First-principles data

compound & space group & case & expt. & method & electron mobility averaged over all directions at 300 K [cm² V⁻¹ s⁻¹] & μ_n (∥ stress, 300 K) [cm² V⁻¹ s⁻¹] & mean electron mobility transverse to the applied stress at 300 K [cm² V⁻¹ s⁻¹] \\
\hline
indium(III) nitride (InN) & F-43m, cubic & uniaxial [110] strain of +2% & unstrained InN (zincblende, F-43m): electron mobility = 220 cm²/(V s) (300 K) & PBEsol on HSE06 bands + SOC & 12640 & 11510 & 13200 \\